When AgCo<sub>4</sub>Nb (F-43m, #216) is calculated with PBEsol+DMFT, the Sommerfeld parameter γ is 45.342 mJ/(mol K²).
When MgNZr<sub>3</sub> (Cmcm, #63) is calculated with r2SCAN, the distance to the convex hull is 33 meV atom⁻¹, the atomization energy per atom is 5.52 eV per atom, the D(E<sub>F</sub>) is 0.47 per eV per atom, the γ<sub>band</sub> is 5.50 mJ/(mol K²) and the D<sub>calc</sub> is 5.55 g/cc.